Computed values

Compound & Space group & Theory & Remark & E$_f$ [eV per atom] \\
\hline
Y$_2$ZnAl$_3$ & P6$_3$/mmc, #194 & r2SCAN+D3(BJ)-ATM+SOC & - & -0.53 \\
Au$_2$InAlS$_2$Se$_2$ & C2, #5 & HSE06 hybrid DFT & - & -0.54 \\
Gd2Ag & I4/mmm & r2SCAN meta-GGA & - & -0.20 \\
LiIn2CrCl6 & Fm-3m & r2SCAN+U & - & -1.35 \\
SrCu$_2$Al$_3$ & P6/mmm, #191 & r2SCAN+rVV10 & - & -0.32 \\
Pt3Zn10 & Cm & r2SCAN meta-GGA & - & -0.41 \\
Ti3Co2Cu2 & I4/mmm & WC & doubtful: it includes the strain energy of another functional's geometry & -0.15 \\
Au$_6$AlP$_3$ & P$\bar{1}$, #2 & r2SCAN+rVV10 & - & -0.13 \\
La$_2$TeSeHF & Imm2, #44 & DFT (PBEsol) & - & -2.15 \\
Mn$_2$TaSe$_4$ & P$\bar{1}$, #2 & r2SCAN meta-GGA & - & -0.83 \\
Y2Be2ZrO7 & C2/c & r2SCAN meta-GGA & - & -3.37 \\
SrCaZr2O6 & Cmmm & r2SCAN meta-GGA & - & -3.54 \\
CoAl3O6 & R32 & r2SCAN meta-GGA & - & -2.79 \\
PaNS & P4/nmm, #129 & r2SCAN meta-GGA & - & -2.12 \\
Ca$_2$Ir$_3$In$_9$ & Cmcm, #63 & r2SCAN meta-GGA & - & -0.43 \\
CaHgNi$_4$ & F$\bar{4}$3m, #216 & OFR2 & - & -0.10 \\
Ca$_2$ZnO$_3$ & Immm, #71 & r2SCAN meta-GGA & - & -2.63 \\
AuSCl & P$\bar{1}$, #2 & rVV10 & - & -0.29 \\
Zr$_5$Ru$_4$Cu & P4/mmm, #123 & r2SCAN meta-GGA & - & -0.59 \\
Ta$_2$RuAl$_3$ & P6$_3$/mmc, #194 & r2SCAN meta-GGA & - & -0.50 \\
Sr$_2$Ca$_3$Pt$_2$ & C2/m, #12 & r2SCAN meta-GGA & - & -0.67 \\
LaZnHfAs$_3$ & P2$_1$/m, #11 & DFT-LDA & doubtful: it includes the strain energy of another functional's geometry & -0.92 \\
ordered GaSe$_{0.5}$S$_{0.5}$ & P6$_3$mc, #186 & r2SCAN+rVV10 & - & -0.71 \\
ErMoN$_2$ & Pnma, #62 & r2SCAN meta-GGA & - & -1.38 \\
SrLa2Se3 & P-3m1 & MS0 & - & -2.12 \\
Ba$_2$Au$_4$Zn$_3$Ga & P$\bar{4}$m2, #115 & HSE06 hybrid DFT & doubtful: it includes the strain energy of another functional's geometry & -0.51 \\
Ge$_3$S$_5$Te & P3m1, #156 & r2SCAN+D3(BJ) & - & -0.25 \\
Zr2NiZn3 & P63/mmc & r2SCAN meta-GGA & - & -0.35 \\
TaRh & P4/mmm, #123 & r2SCAN meta-GGA & - & -0.50 \\
CoPdSi2 & Pmc21 & MACE-MPA-0 (machine-learned potential) & - & -0.55 \\
Rb$_2$YOsO$_6$ & Fm$\bar{3}$m, #225 & r2SCAN meta-GGA & - & -2.10 \\
RbInS$_2$ & C2/c, #15 & r2SCAN0 & - & -1.24 \\